## Y2GaSi2 (P4/mbm)
PET-OMat-S (machine-learned potential) results
unit cell volume (10 atoms): 205.6 Å³

## Cs2KMoBr4Cl2 (I4/mmm)
r2SCAN results
unit cell volume: 707.0 Å³
number of atoms in the cell: 20
volume per atom: 35.35 Å³

## HfIr2 (Cmmm)
PBEsol results
unit cell volume: 188.6 Å³
number of formula units Z: 4

## yttrium fluoride (Pm-3m)
CHGNet 0.3.0+D3(BJ) (machine-learned potential) results
unit cell volume (Z = 1): 84.50 Å³

## Mg2Zn4Se5Te (Cm)
HSE06 results
unit cell volume: 603.2 Å³
number of formula units Z: 2

## C5H3I2N (Fmm2)
PET-MAD-S 1.6+D3(BJ) (machine-learned potential) results
unit cell volume: 699.8 Å³
number of formula units Z: 4
volume per atom: 15.90 Å³

## CdBeSe2 (I-42d)
r2SCAN results
cell volume: 354.7 Å³
number of formula units Z: 4

## TiNi2Si (P6_3/mmc)
r²SCAN-L results
unit cell volume (Z = 2): 99.87 Å³
volume per atom: 12.48 Å³

## rock salt titanium nitride
r2SCAN results
conventional cell volume (8 atoms): 76.24 Å³

## Al3GaSb4 (P-43m)
PET-OMat-S (machine-learned potential) results
cell volume V: 241.6 Å³
number of formula units Z: 1

## K3Ag3P2 (R-3m)
PBEsol results
unit-cell volume (hexagonal axes): 615.6 Å³
number of atoms in the cell: 24
volume per atom: 25.65 Å³

## HfZrN2 (Pmmn)
MACE-MPA-0 (machine-learned potential) results
unit-cell volume: 95.52 Å³
number of formula units Z: 2

## Pb5Ge11 (P3m1)
LDA results
unit cell volume (16 atoms): 421.5 Å³

## In4P3As (Amm2)
MACE-MPA-0 (machine-learned potential) results
conventional cell volume: 437.9 Å³
number of atoms in the cell: 16
volume per atom: 27.37 Å³

## RbLiMnI4 (I-4)
r²SCAN+U results
volume of the unit cell: 626.4 Å³
number of atoms in the cell: 14

## BaHOBr (P63mc)
HSE06 results
unit cell volume (8 atoms): 191.7 Å³